{"formula": "FePd4Pt3", "sg": "Pmmn", "xc": "DFT-r2SCAN", "magnitude of the Fe spin magnetic moment with spin-orbit coupling [μ_B]": 3.51, "magnitude of the Pd spin magnetic moment with spin-orbit coupling [μ_B]": 0.28, "magnitude of the Pt spin magnetic moment with spin-orbit coupling [μ_B]": 0.32, "net spin moment with SOC [μB per formula unit]": 5.40}
{"formula": "Ag2AuIn", "sg": "F-43m", "xc": "DFT-r2SCAN", "plasma frequency ωp [eV]": 8.38, "Fermi velocity vF (rms) [×10⁵ m/s]": 13.8, "product of electrical resistivity ρ and carrier mean free path λ [×10⁻¹⁶ Ω m²]": 9.71}
{"formula": "Mg2Cd3S3Se2", "sg": "Imm2", "xc": "DFT-HSE06", "theoretical energy band gap [eV]": 2.37}
{"formula": "Pb6SSe3Te2", "sg": "P3m1", "xc": "DFT-PBEsol", "mean atomic volume [Å³/atom]": 29.4}
{"formula": "Rh4CuAl5", "sg": "P4/mmm", "case": "-1.2% biaxial strain in the (001) plane", "xc": "PET-OMat-S (machine-learned potential)", "mean atomic volume [Å³/atom]": 13.4}
{"formula": "TiCoP", "sg": "F-43m", "xc": "DFT (LDA)", "theoretical energy band gap [eV]": 1.39}
{"formula": "NaPdZr2F11", "sg": "C2/m", "xc": "DFT-r2SCAN", "mean Bader effective charge QB of Na [e]": 0.92, "mean Bader effective charge QB of Pd [e]": 1.41, "mean Bader effective charge QB of Zr [e]": 2.90, "mean Bader effective charge QB of F [e]": -0.74}
{"formula": "Sc4RuCu2Ga", "sg": "R-3m", "xc": "DFT-r2SCAN", "a-axis lattice constant [Å]": 4.596, "lattice constant c [Å]": 22.61}
{"formula": "α-quartz SiO2", "sg": "P3221", "case": "Al on Si's site next to C on Si's site", "xc": "DFT-HSE06", "trap level Et − Ev (+/0) [eV]": 0.46, "trap depth Ec − Et (+/0) [eV]": 7.32, "trap level Et − Ev (0/-) [eV]": 2.03, "trap depth Ec − Et (0/-) [eV]": 5.75}
{"formula": "Na3FeO3", "sg": "P21/c", "xc": "r2SCAN+U", "one-dimensional rms displacement of Na atoms at 298 K [Å]": 0.115, "one-dimensional rms displacement of Fe atoms at 298 K [Å]": 0.079, "one-dimensional rms displacement of O atoms at 298 K [Å]": 0.101}
{"formula": "NaEuHfNbO6", "sg": "F-43m", "xc": "DFT-r2SCAN", "magnitude of the Eu spin magnetic moment with spin-orbit coupling [μ_B]": 6.76, "net spin moment with SOC [μB per formula unit]": 6.97}
{"formula": "Zr6PtBi2", "sg": "P-62m", "xc": "OFR2", "density of electronic states g(E) within roughly 0.4 eV on either side of the Fermi level [states/eV per atom]": 0.721}
{"formula": "VNi4Pt4", "sg": "I4/mmm", "xc": "DFT-r2SCAN", "average volume of vanadium atoms by Bader partitioning [Å^3]": 8.6, "average volume of nickel atoms by Bader partitioning [Å^3]": 10.4, "average volume of platinum atoms by Bader partitioning [Å^3]": 16.6}
{"formula": "BaAu4Sn12", "sg": "Im-3", "xc": "DFT-r2SCAN", "absorptive part of the interband relative permittivity at 3 eV": 15, "absorptive part of the interband relative permittivity at 5 eV": 4.7}
{"formula": "B2O3", "sg": "P61", "xc": "DFT-r2SCAN", "ρ_calc [g cm⁻³]": 3.22, "E_coh [eV atom⁻¹]": 6.64, "observed": "B2O3 (amorphous): density 1.83 g/cm³; B2O3 (phase not stated): cohesive energy 748.81 kcal/mol (single crystal, 0 K)"}
{"formula": "TaNbCu3Al3", "sg": "P4mm", "case": "-1.5% biaxial strain in the (001) plane", "xc": "rev-vdW-DF2", "density of electronic states g(E) within roughly 0.2 eV on either side of the Fermi level [states/eV per atom]": 0.512}
{"formula": "TaNbRh4Al6", "sg": "I4/mmm", "xc": "r2SCAN+rVV10+SOC", "density of electronic states g(E) within roughly 0.4 eV on either side of the Fermi level [states/eV per atom]": 0.342, "mixing energy relative to NbRh2Al3 and TaRh2Al3 in the P4/mmm structure [meV per atom]": 2.673}
{"formula": "Cu6TaNbSe8", "sg": "F-43m", "case": "Cu vacancy", "xc": "r2SCAN with HSE06 band edges", "unpaired electron number in the q = 0 state": 1, "unpaired electron number in the q = -1 state": 0.00}
{"formula": "NaTiO(AsO4)", "sg": "P21/c", "xc": "DFT-r2SCAN", "heat of formation [eV atom⁻¹]": -2.32}
{"formula": "BaCeCuSeS2", "sg": "Cmcm", "xc": "r2SCAN+rVV10", "electron density-of-states effective mass [mₑ]": 0.83, "electron effective density of states (Nc) at room temperature [cm^-3]": 1.9e+19, "energy distance to the next-lowest conduction band with the same spin orientation [eV]": 0.31, "hole DOS effective mass [mₑ]": 32, "effective density of states in the valence band at room temperature [cm^-3]": 4.5e+21, "energy separation to the next valence band of the same spin [eV]": 0.00}
{"formula": "amorphous Ga0.38In0.37Sn0.25Ox", "xc": "DFT-r2SCAN", "remark": "a learned potential made the glass", "static dielectric constant ε0": 13.928}
{"formula": "BaMgHgCl6", "sg": "P312", "xc": "r2SCAN+rVV10 shifted to the HSE06 gap", "direct absorption onset at α = 1 μm⁻¹ [eV]": 4.55, "theoretical absorption threshold measured from the band-gap energy [eV]": 0.31, "direct absorption onset at α = 10 μm⁻¹ [eV]": 5.14, "α at 589 nm (direct transitions only) [per μm]": 0.00, "photovoltaic efficiency limit of a 0.5 μm film from direct optical transitions [%]": 0.0}
{"formula": "Na2UTe2O10", "sg": "C2/m", "xc": "DFT-r2SCAN", "tellurium electric field gradient (Vzz) [×10²¹ V/m²]": -21.6, "EFG asymmetry parameter η at the Te site": 0.93}
{"formula": "alpha-LiAlO2", "xc": "a learned potential, harmonic, on a structure that the potential relaxed and DFT didn't", "lowest Γ-point optical phonon frequency from a machine-learned potential (negative if imaginary) [cm^-1]": 264, "MLIP highest zone-center phonon frequency without the non-analytical correction [cm^-1]": 742, "lowest vibrational wavenumber among modes that double the unit cell (machine-learned force field, negative when imaginary) [cm^-1]": 113, "imaginary soft-mode frequency from an ML potential (most negative value, 0 if none) [cm^-1]": 0, "phonon ω_max (MLIP) [cm^-1]": 889, "average phonon frequency from a machine-learning interatomic potential [cm^-1]": 468}